compound; symmetry; theory; result
orthorhombic GaAsO3; Pnma; DFT (r2SCAN); unit-cell volume (20 atoms) 212.4 Å³
hexagonal BaLiBi; P63/mmc; hybrid DFT (HSE06); cell volume V (6 atoms) 199.6 Å³
monoclinic Li4ZnGe2TeSe6; Cc; r²SCAN+rVV10; unit cell volume (Z = 4) 1346 Å³
cubic ReO3; Pm-3m; DFT (r2SCAN); unit cell volume (Z = 1) 53.39 Å³
monoclinic Cu2SnTeS2; Cc; DFT-PBEsol; "volume of the conventional unit cell (24 atoms) 527.9 Å³; volume per atom 21.99 Å³"
monoclinic SnGeO4; P21/c; rigid-ion Morse (force field); "unit cell volume 127.4 Å³; number of atoms in the cell 12; volume per atom 10.62 Å³"
monoclinic Rh5Pt2; C2/m; DFT (r2SCAN); "volume of the unit cell 198.2 Å³; number of atoms in the cell 14"
rhombohedral Zr4N3; R3m; MACE-MPA-0 (machine-learned potential); "unit cell volume (hexagonal axes) 295.2 Å³; number of formula units Z 3; volume per atom 14.05 Å³"
tetragonal Ti2GeSi3; P4/mmm; DFT (r2SCAN); "cell volume 175.0 Å³; number of atoms in the cell 12; volume per atom 14.59 Å³"
CoGe2; Cmce; DFT-PBEsol; "unit cell volume 336.3 Å³; number of atoms in the cell 24; volume per atom 14.01 Å³"
BaSrSnBiO6; F-43m; MACE-MPA-0 (machine-learned potential); "cell volume V 627.8 Å³; number of atoms in the cell 40; volume per atom 15.69 Å³"
monoclinic CrP4; C2/c; revPBE; "unit cell volume 304.4 Å³; number of atoms in the cell 20"
Mo3Ga2C; P4132; DFT (r2SCAN); volume of the conventional unit cell (Z = 4) 320.4 Å³
rhombohedral Ba2LuBiO6; R-3; DFT (r2SCAN); "volume of the conventional unit cell (hexagonal axes) 465.0 Å³; number of formula units Z 3"
orthorhombic CoAg7; Fmmm; MACE-MPA-0 (machine-learned potential); "volume of the conventional unit cell 550.7 Å³; number of atoms in the cell 32"
trigonal Nb4V2C3; P31m; MACE-MPA-0 (machine-learned potential); "unit cell volume 117.6 Å³; number of formula units Z 1"
tetragonal Hf2TiAg; P4/mmm; PET-MAD-S 1.6 (machine-learned potential); conventional cell volume (4 atoms) 78.60 Å³
tetragonal Al2SnSe; I-42d; DFT (r2SCAN); unit cell volume (Z = 4) 429.5 Å³
monoclinic Sr2MgGa2; C2/m; DFT (r2SCAN); "unit cell volume 574.6 Å³; number of formula units Z 4"
monoclinic LuGa3O6; Cm; MACE-MPA-0 (machine-learned potential); volume of the unit cell (Z = 2) 250.4 Å³
Zr2Mn3Ni; R-3m; DFT (r2SCAN); "unit cell volume (hexagonal axes) 287.3 Å³; number of atoms in the cell 18; volume per atom 15.96 Å³"
monoclinic TiCoB2; P21/c; PET-OMat-S (machine-learned potential); "unit cell volume (Z = 4) 146.9 Å³; volume per atom 9.180 Å³"
trigonal BaSrAg2P2; P-3m1; DFT-PBEsol; "unit-cell volume 142.4 Å³; number of formula units Z 1"
trigonal CdI2; P-3m1; r²SCAN+rVV10; "unit cell volume 430.6 Å³; number of formula units Z 4"